Simulation summary

Formula & Symmetry & Method & Computed energy band gap [eV] \\
\hline
Sc₂TiO₅ & Cmcm & DFT-HSE06 & 4.92 \\